First-principles data

When rhombohedral In-Sn compound In2Sn (R-3m) is calculated with r2SCAN, the perceptual lightness L* is 94, the a* value is -1, the colour coordinate b* is -1 and the C*ab is 1.

We ran r2SCAN on hexagonal magnesium rhodium antimonide (MgRh6Sb4) (P-6m2) and found that its perceptual lightness L* is 75, its a* value is -2, its colour coordinate b* is 0.00 and its C*ab is 2.

We ran r2SCAN on orthorhombic Mg-Au compound MgAu4 (Imma) and found that its perceptual lightness L* is 85, its a* value is 8, its colour coordinate b* is 6 and its C*ab is 10.

We ran r²SCAN+rVV10 on rhombohedral lanthanum iridium sulfide (La2IrS) (R-3m) and found that its perceptual lightness L* is 67, its a* value is 1, its colour coordinate b* is -3 and its C*ab is 3.

We ran r²SCAN+rVV10 on hexagonal calcium copper antimonide (Ca6CuSb2) (P-62m) and found that its perceptual lightness L* is 61, its a* value is 27, its colour coordinate b* is -1 and its C*ab is 27.

When Zr3Pd4In2 (P-3m1) is calculated with r2SCAN, the perceptual lightness L* is 74, the a* value is 1, the colour coordinate b* is 4 and the C*ab is 5.

We ran r2SCAN on orthorhombic lithium europium germanide (LiEu2Ge3) (Pnnm) and found that its perceptual lightness L* is 69, its a* value is 0.00, its colour coordinate b* is 0.00 and its C*ab is 1.

We ran r2SCAN on trigonal Sr-Mg-In-Ga compound SrMgIn2Ga2 (P-3m1) and found that its perceptual lightness L* is 87, its a* value is 2, its colour coordinate b* is -2 and its C*ab is 3.

When tetragonal La-Zn compound La3Zn (P4/mmm) is calculated with r2SCAN, the perceptual lightness L* is 84, the a* value is -1, the colour coordinate b* is -3 and the C*ab is 3.

We ran r2SCAN on trigonal Ca-Y-Mg compound Ca3Y2Mg4 (P-3m1) and found that its perceptual lightness L* is 79, its a* value is -1, its colour coordinate b* is 6 and its C*ab is 6.

We ran r2SCAN on tetragonal yttrium cobalt boride (YCo2B2) (I4/mmm) and found that its perceptual lightness L* is 74, its a* value is 2, its colour coordinate b* is 9 and its C*ab is 9.

When orthorhombic BaYbCdSbP (Cmc21) is calculated with r²SCAN+rVV10, the perceptual lightness L* is 67, the a* value is -1, the colour coordinate b* is -4 and the C*ab is 4.

When hexagonal titanium zinc nitride (Ti3ZnN) (P63/mmc) is calculated with r2SCAN, the perceptual lightness L* is 80, the a* value is -4, the colour coordinate b* is 4 and the C*ab is 6.

When monoclinic Ca-Sn-Bi compound Ca2SnBi6 (C2/m) is calculated with r²SCAN+rVV10, the perceptual lightness L* is 84, the a* value is 0.00, the colour coordinate b* is 0.00 and the C*ab is 0.00.

We ran r2SCAN on tetragonal nickel aluminum phosphide (Ni7AlP2) (I4/mmm) and found that its perceptual lightness L* is 81, its a* value is 1, its colour coordinate b* is 5 and its C*ab is 5.

When LaAl8 (I4/mmm) is calculated with r2SCAN, the perceptual lightness L* is 90, the a* value is 1, the colour coordinate b* is -1 and the C*ab is 1.

We ran r2SCAN on rock-salt ThC (Fm-3m) and found that its perceptual lightness L* is 70, its a* value is 0.00, its colour coordinate b* is 14 and its C*ab is 14.

When orthorhombic calcium bismuth oxide (Ca3Bi2O) (Cmcm) is calculated with r²SCAN+rVV10, the perceptual lightness L* is 70, the a* value is -6, the colour coordinate b* is 19 and the C*ab is 20.

We ran r²SCAN+rVV10 on NaCuTeSe3 (P21/m) and found that its perceptual lightness L* is 74, its a* value is -1, its colour coordinate b* is 1 and its C*ab is 1.

When hexagonal manganese iron arsenide (MnFeAs) (P-62m) is calculated with r2SCAN, the perceptual lightness L* is 75, the a* value is -1, the colour coordinate b* is 5 and the C*ab is 5.

When orthorhombic Mg-Ni-Rh compound Mg6Ni2Rh (Immm) is calculated with r2SCAN, the perceptual lightness L* is 82, the a* value is 1, the colour coordinate b* is 8 and the C*ab is 8.

We ran r²SCAN+rVV10 on Hf2NbTe2 (I4/mmm) and found that its perceptual lightness L* is 70, its a* value is -1, its colour coordinate b* is -1 and its C*ab is 1.

When hexagonal yttrium aluminum germanide (YAlGe) (P-6m2) is calculated with r2SCAN, the perceptual lightness L* is 81, the a* value is 1, the colour coordinate b* is 10 and the C*ab is 10.

We ran r2SCAN on orthorhombic Sr-Au-In compound SrAu3In3 (Pmmn) and found that its perceptual lightness L* is 82, its a* value is 6, its colour coordinate b* is 0.00 and its C*ab is 6.

We ran r²SCAN+rVV10 on tetragonal scandium zirconium antimonide (ScZrSb2) (I41/amd) and found that its perceptual lightness L* is 71, its a* value is 0.00, its colour coordinate b* is -4 and its C*ab is 4.

When orthorhombic Hf-Ni-Ir compound HfNiIr (Cmcm) is calculated with r2SCAN, the perceptual lightness L* is 79, the a* value is -1, the colour coordinate b* is 3 and the C*ab is 4.

When La2InSb4 (P-4m2) is calculated with r²SCAN+rVV10, the perceptual lightness L* is 73, the a* value is -3, the colour coordinate b* is -5 and the C*ab is 5.

We ran r2SCAN on cubic Sc-Ru-Ir-Al compound ScRuIrAl (F-43m) and found that its perceptual lightness L* is 75, its a* value is -7, its colour coordinate b* is 17 and its C*ab is 19.

When tetragonal Nb-Pt-Ga compound Nb2Pt9Ga (P4/mmm) is calculated with r2SCAN, the perceptual lightness L* is 81, the a* value is 0.00, the colour coordinate b* is -4 and the C*ab is 4.

When rhombohedral Y-Pd-Cu compound Y4Pd2Cu (R-3m) is calculated with r2SCAN, the perceptual lightness L* is 74, the a* value is 4, the colour coordinate b* is 13 and the C*ab is 14.

We ran r²SCAN+rVV10 on monoclinic lanthanum yttrium hafnium arsenide (La2YHfAs4) (P2/m) and found that its perceptual lightness L* is 68, its a* value is -1, its colour coordinate b* is 0.00 and its C*ab is 1.

We ran r²SCAN+rVV10 on monoclinic AsP (P21/m) and found that its perceptual lightness L* is 65, its a* value is 0.00, its colour coordinate b* is -2 and its C*ab is 2.